First-principles data

Within r2SCAN+U+rVV10, NaTl₃VCl₆ (space group R3̄m, rhombohedral) is found to have an electric field gradient Vzz at V of -0.187 ×10²¹ V/m², an EFG asymmetry (V) of 0.00, a magnitude of e²qQ/h at the V site of 0.235 MHz, a V NQR frequency ν_NQR (highest line) of 0.050 MHz, an electric field gradient Vzz at Cl of 2.69 ×10²¹ V/m² and an EFG asymmetry (Cl) of 0.33.
Within r2SCAN+rVV10, RuAl(110) on top of polar orthorhombic hafnia-structured ZrO₂(110) is found to have an equilibrium interface separation deq of 1.80 angstrom.
ErY₃S₆ (space group R3̄, rhombohedral) was studied in r2SCAN+rVV10, where its average electron effective mass equals 1.70 m_e.
Within r2SCAN+rVV10, BaSi₂S₅ (space group Fd3̄m, cubic) is found to have an electric field gradient Vzz at Ba of -12.3 ×10²¹ V/m², an EFG asymmetry (Ba) of 0.00, a magnitude of e²qQ/h at the Ba site of 70.1 MHz, a Ba NQR frequency ν_NQR (highest line) of 35.0 MHz, an electric field gradient Vzz at Si of -1.89 ×10²¹ V/m² and an EFG asymmetry (Si) of 0.00.
Electrons in TmMoO4Cl (space group C2/m) was studied in DFT-HSE06, where its largest ratio of power factor to scattering time at 300 K equals 4.8 ×10¹⁰ W/(m K² s), its largest ratio of power factor to scattering time at 600 K equals 12 ×10¹⁰ W/(m K² s) and its largest ratio of power factor to scattering time at 900 K equals 17 ×10¹⁰ W/(m K² s).
Within DFT-r2SCAN, LaFe₂Zn₂C (space group P4/mmm, tetragonal) (constrained to the LaRu₂Zn₂C lattice) is found to have a magnetic moment per atom of 0.79 μB/atom.
A (0001) slab of DyMn₆Sn₆ (space group P6/mmm, hexagonal) (2 Sn termination above Sn) was studied in DFT-r2SCAN, where its E_vac − EF equals 4.61 eV.
Within r2SCAN+rVV10, Rb₂Hg₃Sn₂S₈ (space group P2₁/c, monoclinic) is found to have an energy above hull (E_hull) of 8 meV/atom, an atomisation energy per atom of 3.01 eV per atom, a mass per unit volume of 4.78 g/cm³ and a ΔEf with SOC of -0.654 eV per atom. Experimentally, Rb2Hg3Sn2S8 (monoclinic) has a density of 4.77 g/cm³ (calculated from X-ray cell).
Within PBE0, Zr_Hf in ferroelectric orthorhombic hafnium(IV) oxide is found to have an E(0/1-) - E_VBM of 6.08 eV.
NH₆AsO₄ (monoammonium arsenate) (space group I4̄2d, tetragonal) was studied in DFT-r2SCAN, where its mass per unit volume equals 2.40 g/cm³. Measurements on NH6AsO4 (I-42d) find a density of 2.31 g/cm³ (single crystal).
Within DFT-r2SCAN, Co₂NiPdN (space group P4/mmm, tetragonal) is found to have an electric field gradient Vzz at Co of 4.31 ×10²¹ V/m², an EFG asymmetry (Co) of 0.55, a magnitude of e²qQ/h at the Co site of 43.7 MHz, a Co NQR frequency ν_NQR (highest line) of 9.07 MHz, an electric field gradient Vzz at Ni of 1.32 ×10²¹ V/m² and an EFG asymmetry (Ni) of 0.00.
Within r2SCAN + spin-orbit coupling, RbAg(NO₃)₂ (space group P2₁/c, monoclinic) is found to have a r²SCAN bandgap including SOC of 2.86 eV.
W2O3(PO4)2 (space group Pnma) (at 300 K) was studied in DFT-r2SCAN, where its lattice thermal conductivity along the a axis within a single 100 nm grain equals 1.3 W/mK, its b-axis lattice thermal conductivity of a single 100 nm grain equals 4.2 W/mK and its κL ∥ c (within one 100 nm grain) equals 1.7 W/mK.
NiTiMoO₆ (space group P4₂nm, tetragonal) was studied in r2SCAN+U, where its average Bader volume per Ni atom equals 8.6 Å^3, its average Bader volume per Ti atom equals 6.8 Å^3, its average Bader volume per Mo atom equals 8.3 Å^3 and its average Bader volume per O atom equals 12.0 Å^3.
Within r2SCAN+U, double perovskite Ca₂CoTeO₆ (at a temperature of 600 K) is found to have a lattice thermal conductivity along the a axis within a single 100 nm grain of 2.3 W/mK, a b-axis lattice thermal conductivity of a single 100 nm grain of 2.3 W/mK and a κL ∥ c (within one 100 nm grain) of 2.4 W/mK.
Within r2SCAN and HSE06, Gd₃SbO₇ (space group Cmcm, orthorhombic) is found to have a static k value of 27.8.
HfZrPd₄Al₂ (space group P6̄m2, hexagonal) was studied in DFT-r2SCAN, where its average interband ε₂ between 800 and 2500 nm equals 21.
SrFeIrAs2 (space group I-4m2) was studied in DFT-r2SCAN, where its electric field gradient Vzz at As equals -5.02 ×10²¹ V/m², its EFG asymmetry (As) equals 0.84, its magnitude of e²qQ/h at the As site equals 37.7 MHz and its As NQR frequency ν_NQR (highest line) equals 21.0 MHz.
Within r2SCAN+rVV10, Fm-3m Al(110) on Pnma Li3PO4(100) is found to have a shortest interatomic distance across the interface of 1.99 angstrom and an interface dipole potential step ΔV of 2.00 eV.
SrPdGe (space group P2₁/c, monoclinic) was studied in DFT-r2SCAN, where its plasma energy equals 2.56 eV, its square root of the mean-square Fermi velocity equals 4.86 ×10⁵ m/s, its ρλ equals 38.2 ×10⁻¹⁶ Ω m², its plasma frequency along the direction where it is lowest equals 2.30 eV, its highest plasma frequency ωp in any direction equals 2.86 eV and its ρ0λ along the best axis equals 32.1 ×10⁻¹⁶ Ω m².
A (001) slab of ScZrN₂ (space group P4/nmm, tetragonal) was studied in DFT-r2SCAN, where its E_vac − EF equals 1.76 eV.
monoclinic GeAs (space group C2/m) was studied in r2SCAN+rVV10 and r2SCAN, where its Frohlich constant for electrons equals 0.038, its polaronic binding energy of a conduction electron equals 0.92 meV, its conduction-band polaron mass equals 0.12 m_e, its Fröhlich α (holes) equals 0.080, its hole polaron binding energy equals 2.0 meV and its effective mass of the hole polaron equals 0.32 m_e.
Tl₃PmHo₂Se₆ (space group C2/m, monoclinic) was studied in r2SCAN+rVV10 (remark: 4f levels left out), where its energy above hull (E_hull) equals 2 meV/atom, its mass per unit volume equals 7.52 g/cm³ and its ΔEf with SOC equals -1.565 eV per atom.
Zn₂VIO₇ (space group Pc, monoclinic) was studied in DFT-r2SCAN, where its C44 equals 33.4 GPa, its C55 equals 32.8 GPa, its C66 equals 36.1 GPa, its C15 equals 17.2 GPa, its C25 equals 1.0 GPa and its C35 equals 3.4 GPa.
NdAl3(BO3)4 (space group R32) was studied in DFT-r2SCAN (remark: signs depend on the cell's orientation), where its frequency-doubling coefficient d11 equals -2.01 pm/V.
Within DFT-r2SCAN, Ba₂In₂O₅ (barium indium oxide) (space group C2/m, monoclinic) (at a temperature of 300 K) is found to have a κL of 3.0 W/mK, an isotopically pure lattice thermal conductivity of 3.0 W/mK, a lattice thermal conductivity including grain-boundary scattering (100 nm grains) of 2.3 W/mK, a thermal diffusivity of the lattice of 1.4 mm²/s, an isochoric volumetric heat capacity of 2.07 MJ/(m³ K) and a heat-capacity-weighted mean anharmonic linewidth relative to frequency (%) of 4.0.
AgCuIn₂S₄ (space group I4̄2m, tetragonal) was studied in DFT-r2SCAN, where its phonon free energy Fph(50 K) equals 32 meV/atom, its phonon free energy Fph(100 K) equals 27 meV/atom, its phonon free energy Fph(200 K) equals 6 meV/atom, its phonon free energy Fph(298 K) equals -26 meV/atom, its phonon free energy Fph(600 K) equals -165 meV/atom and its phonon free energy Fph(1000 K) equals -409 meV/atom.
Within DFT-HSE06, V_Ga in Ca₂BiGaO₆ (space group P2₁/c, monoclinic) is found to have an E(3+/1+) - E_VBM of 1.18 eV, an E_CBM - E(3+/1+) of 1.56 eV, an E(1+/3-) - E_VBM of 1.77 eV and an E_CBM - E(1+/3-) of 0.98 eV.
Within r2SCAN+U, LaCrSbO₆ (space group Cc, monoclinic) is found to have a shear elastic modulus of 56 GPa and a Young's modulus E of 148 GPa.
Ag₈ZnAl₄ (space group C2/m, monoclinic) was studied in DFT-r2SCAN, where its ⟨q_Bader⟩(Ag) equals -0.50 e, its ⟨q_Bader⟩(Zn) equals 0.10 e and its ⟨q_Bader⟩(Al) equals 0.97 e.
Within DFT-r2SCAN, CaMg₂ (space group P6₃/mmc, hexagonal) is found to have a plasma frequency of 4.2 eV, an rms Fermi velocity of 0.60 ×10⁶ m/s, an electron–phonon coupling-weighted log-average phonon energy ħω_log of 18 meV, a coupling-weighted RMS phonon energy of 20 meV, an electron-phonon coupling constant λ times mean square phonon energy of 87 meV² and a λ-weighted median phonon energy of 20 meV.
Within DFT-r2SCAN, LiBi₃O₄Cl₂ (space group Amm2, orthorhombic) is found to have an energy spacing of the two uppermost valence bands of 0.11 eV.